{"compound": "LaZn5(0001)/Li2S(111)", "method": "r2SCAN+rVV10", "smallest cross-interface atomic separation [Å]": 2.77, "interfacial dipole energy [eV]": 1.71}